First-principles data

Compound, Space group, Functional, Remark, Result
trigonal CrCdAlF₆, #149, r²SCAN+rVV10, doubtful: it relaxed to a cell whose proportions differ from the given one's by over 8%, unit cell volume (9 atoms) 135.0 Å³; volume per atom 15.00 Å³
rhombohedral NaYS₂, #166, DFT (LDA), -, "unit cell volume (hexagonal axes, Z = 3) 255.8 Å³"
CdI2-type SiS₂, #164, optB88-vdW, -, unit cell volume 55.24 Å³; number of atoms in the cell 3
tetragonal Hf₂FePdP₂, #115, B1WC, -, unit cell volume (Z = 1) 95.67 Å³
monoclinic CuZn₂WO₆, #14, r²SCAN+U, -, unit cell volume (Z = 2) 211.2 Å³
CrB-type NbB, -, hybrid DFT (HSE06), -, unit cell volume (8 atoms) 90.10 Å³
orthorhombic ordered In₀.₇₅Ga₀.₂₅As, #25, PBEsol+D3(BJ), -, unit cell volume 207.9 Å³; number of atoms in the cell 8
triclinic Fe₂F₅, #2, r²SCAN+U, -, unit cell volume (14 atoms) 169.5 Å³
zinc blende ZnS, -, DFT (r2SCAN), -, unit cell volume (8 atoms) 156.4 Å³
tetragonal BaPt₂As, #122, DFT (LDA), -, unit cell volume (Z = 4) 423.6 Å³
Zr2VCoCu2, C2/m, DFT (r2SCAN), -, unit cell volume (12 atoms) 178.8 Å³
orthorhombic Ta₅Sn, #65, DFT (r2SCAN), -, unit cell volume (Z = 2) 221.0 Å³
orthorhombic Sr₂Au₂Al, #43, SevenNet-0 (machine-learned potential), -, unit cell volume (40 atoms) 1081 Å³
LaRhSi, P4/nmm, DFT (r2SCAN), -, unit cell volume 132.3 Å³; number of formula units Z 2; volume per atom 22.05 Å³
Cu3N, Pm-3m, DFT (PBEsol), -, unit cell volume 53.32 Å³; number of atoms in the cell 4; volume per atom 13.33 Å³
hexagonal La₂O₃, -, DFT (PBEsol), -, unit cell volume 79.81 Å³; number of atoms in the cell 5; volume per atom 15.96 Å³